Calculated properties

Task: estimate the r2SCAN with spin–orbit coupling result for Cd2UO5 in C2/c.
Answer: valence-band spin splitting 0.00 meV, spin-splitting parameter α of the valence band 0.00 eV Å, conduction-band spin splitting 0.00 meV and conduction band spin splitting parameter αc 0.00 eV Å

Task: estimate the r2SCAN result for CaRh₂Ge₂ in P4/nmm.
Answer: average Ca Bader charge 1.44 e, average Rh Bader charge -0.81 e and average Ge Bader charge 0.09 e

Task: estimate the r2SCAN result for Na15CuSi16O16N16 in P1 (no spin).
Answer: atomic volume 11.5 Å^3/atom

Q: What does r2SCAN+U+rVV10 give for Rb₄NaMn₃Br₁₂ in Im-3m?
A: The asymmetry parameter of the electric field gradient at Mn is 0.00, the magnitude of the Mn quadrupole coupling constant is 28.4 MHz and the highest-frequency Mn NQR line is 8.51 MHz.

Q: What does r2SCAN give for TaMoB₃ in Cmcm?
A: The unscreened plasma frequency is 5.30 eV, the RMS Fermi velocity is 6.04 ×10⁵ m/s, the ρ0λ product is 11.4 ×10⁻¹⁶ Ω m², the smallest intraband plasma frequency is 3.40 eV, the maximum plasma energy ħω_p is 6.13 eV and the resistivity scaling figure of merit ρλ for the best axis is 8.66 ×10⁻¹⁶ Ω m².

Q: What does r2SCAN give for Y₃Rh₂Ge in Immm?
A: The ΔHf is -0.82 eV atom⁻¹.

Q: What does r2SCAN give for Ag₃PS₃ in C2/c?
A: The energy above the ground-state hull is 31 meV per atom, the cohesion energy is 3.18 eV atom⁻¹ and the D_calc is 5.05 g/cc.

Task: estimate the MEAM (force field) result for Mn₂CoNi in I-4m2.
Answer: lowest zone-center optical phonon frequency (negative if imaginary) 179.9 cm^-1

Q: What does r2SCAN give for GePN₃ in P2₁?
A: The atomic volume is 11.9 Å^3/atom.

Q: What does PBEsol give for InAuSn in F-43m?
A: The ΔHf is -0.21 eV atom⁻¹.

Task: estimate the r2SCAN result for Na₆Mo₁₀O₃₃ in P-1.
Answer: ΔHf -2.14 eV atom⁻¹

Q: What does r2SCAN give for neutral V_Ta in TiTaC₂ in R-3m (under tantalum-rich conditions)?
A: The energy of formation with atoms fixed at their unrelaxed positions is 6.50 eV and the change in total magnetic moment is 0.0 μ_B.

Q: What does PBEsol give for Sr₂Ag₆In in P-3m1?
A: The modulus of elasticity in shear is 13 GPa and the Young's modulus E is 37 GPa.

Task: estimate the SevenNet-l3i5 (machine-learned potential) result for Ru₂NiPdSi₂ in P4/mmm.
Answer: lowest zone-center optical phonon frequency (negative if imaginary) 61.16 cm^-1

Task: estimate the PBEsol result for CsRbLi₂BrCl₃ in Cm.
Answer: calculated Eg^dir 4.577 eV

Q: What does r2SCAN+rVV10 give for K₃CdCl₅ in I4/mcm?
A: The average K Bader charge is 0.87 e, the average Cd Bader charge is 1.13 e and the average Cl Bader charge is -0.75 e.

Q: What does SCAN+rVV10 give for Cu2ZnPbSe4 in I-42m?
A: The density of states within about 0.2 eV of the Fermi energy is 0.276 states/eV per atom.

Task: estimate the r2SCAN result for Hf₃TaC₂As₂ in P3m1.
Answer: mean Bader atomic volume of hafnium 12.4 Å³, mean Bader atomic volume of tantalum 12.9 Å³, mean Bader atomic volume of carbon 14.1 Å³ and mean Bader atomic volume of arsenic 22.1 Å³

Task: estimate the HSE06 result for Cu₄SiP₈ in I4₁/a.
Answer: calculated smallest direct band-gap energy Eg,dir 2.06 eV and calculated band gap with SOC 1.90 eV

Q: What does optB88-vdW give for Hf₂MoCr₃ in R-3m?
A: The D_calc is 10.85 g/cc, the signed distance to the hull of all other phases (positive above) is 16 meV per atom and the DOS(EF) is 0.60 per eV per atom.

Task: estimate the HSE06 result for Mg₂MnN₃ in P-1 (uniaxial strain ∥ [001]: -3%, transverse dimensions constant).
Answer: highest spin moment of any atom 1.655 μ_B

Q: What does GFN1-xTB (tight binding) give for WMo3SSe7 in Pm (remark: doubtful: it relaxed to a cell whose proportions differ from the given one's by over 8%)?
A: The calculated Eg^dir is 1.350 eV.

Task: estimate the PET-OMat-S (machine-learned potential) result for In₂AlGaP₂As₂ in P1.
Answer: relative energy vs. P2 ordering 5.043 meV per atom

Q: What does r2SCAN give for ordered SrSn₀.₅Si₀.₅ in Amm2?
A: The ΔHf is -0.63 eV atom⁻¹.